Simulation summary

Sr5Te3SSe (Cm) was studied in HSE06, where its unit cell volume equals 680.8 Å³ and its number of atoms in the cell equals 20. BaCoGe (Cmme) was studied in r2SCAN+rVV10, where its unit cell volume (Z = 4) equals 333.1 Å³. Within r2SCAN+D4, KCuCl2 (I-42d, No. 122) is found to have a cell volume of 376.2 Å³ and a number of formula units Z of 4. Within rigid-ion Morse (force field), Sr2CaO3 (P-3m1, No. 164) is found to have a unit-cell volume (Z = 1) of 94.70 Å³ and a volume per atom of 15.78 Å³. Within PET-OMat-S+D3(BJ) (machine-learned potential), Be2Cd2HgS5 (R3m, No. 160) is found to have a unit cell volume (hexagonal axes) of 613.2 Å³, a number of atoms in the cell of 30 and a volume per atom of 20.44 Å³. Within LDA, TlZnInI2Br4 (C2) is found to have a cell volume (Z = 2) of 575.6 Å³. CuAg3Ge2Se2Te4 (P1, No. 1) was studied in r²SCAN, where its volume of the unit cell (12 atoms) equals 338.8 Å³ and its volume per atom equals 28.24 Å³. HfNbB4 (P6/mmm) was studied in PET-OMAD-S (machine-learned potential), where its volume of the unit cell equals 56.33 Å³ and its number of atoms in the cell equals 6. Within LDA, Heusler HfRu2Sn (Fm-3m) is found to have a conventional cell volume (16 atoms) of 252.6 Å³. TiLiAu (I4mm, No. 107) was studied in SevenNet-0 (machine-learned potential) (remark: not the ground state), where its volume of the conventional unit cell equals 94.98 Å³ and its number of formula units Z equals 2. Within r2SCAN+D3(BJ), BeS (P4/nmm, No. 129) is found to have a cell volume V of 63.13 Å³ and a number of formula units Z of 2. Within r²SCAN, Rh2ZnTe (I4/mmm) is found to have a volume of the unit cell (8 atoms) of 125.0 Å³. Within PBEsol, NaBi2TaO6 (R3, No. 146) is found to have a unit cell volume (hexagonal axes, Z = 3) of 427.4 Å³ and a volume per atom of 14.25 Å³. NaSn3 (Pm-3m) was studied in PBEsol, where its volume of the conventional unit cell equals 102.4 Å³ and its number of atoms in the cell equals 4. Na2LaNdTe4 (Cm) was studied in r²SCAN, where its unit cell volume (16 atoms) equals 544.3 Å³. TaNbO5 (Cm, No. 8) was studied in HSE06, where its volume of the unit cell equals 249.7 Å³ and its number of formula units Z equals 2. ZrMnRhGe (F-43m) was studied in HSE06, where its volume of the unit cell equals 233.2 Å³ and its number of atoms in the cell equals 16. Within SevenNet-0 (machine-learned potential), Al2InGaO6 (P-6m2) is found to have a volume of the unit cell of 111.8 Å³ and a number of formula units Z of 1. Within r²SCAN, Ca2Mg3ZnIn (P-1, No. 2) is found to have a unit cell volume (14 atoms) of 360.0 Å³. CdMn3S4 (Pmn21) was studied in r²SCAN, where its unit cell volume (Z = 2) equals 358.7 Å³ and its volume per atom equals 22.42 Å³. Within r²SCAN, VCo5 (Cmmm, No. 65) (remark: doubtful) is found to have a unit cell volume of 132.5 Å³ and a number of atoms in the cell of 12. Ca2ScVO6 (R3, No. 146) was studied in r²SCAN, where its volume of the unit cell (hexagonal axes) equals 347.7 Å³ and its number of formula units Z equals 3. ordered Ge0.75Si0.25 (P6_3mc, No. 186) was studied in PBE, where its volume of the unit cell (8 atoms) equals 182.2 Å³ and its volume per atom equals 22.77 Å³. Within SevenNet-0 (machine-learned potential), BaSrAgCuO4 (Pmmm, No. 47) is found to have a unit cell volume (8 atoms) of 124.5 Å³. Within r2SCANh, LaGaN2 (I-42d, No. 122) is found to have a unit cell volume (Z = 4) of 231.2 Å³. CdGeTeO6 (P-31m, No. 162) was studied in r2SCAN+D3(BJ), where its unit-cell volume equals 222.9 Å³ and its number of atoms in the cell equals 18. MgAg2Al2 (C2/m, No. 12) was studied in LDA, where its unit cell volume (Z = 2) equals 167.3 Å³. Within PBEsol, Rb2PtCl4 (P4/mmm) is found to have a unit-cell volume of 220.9 Å³ and a number of formula units Z of 1. CsDyZnTe3 (Cmcm) was studied in r²SCAN, where its cell volume V (Z = 4) equals 882.5 Å³. MgCd3S3Se (Pm, No. 6) was studied in PBEsol, where its cell volume V equals 199.7 Å³ and its number of formula units Z equals 1. Within r²SCAN, Cu3AgO4 (Pmmm, No. 47) is found to have a cell volume of 92.86 Å³ and a number of atoms in the cell of 8. SrRhIn2Al2 (Pmma, No. 51) was studied in r²SCAN, where its volume of the unit cell (12 atoms) equals 258.8 Å³ and its volume per atom equals 21.57 Å³.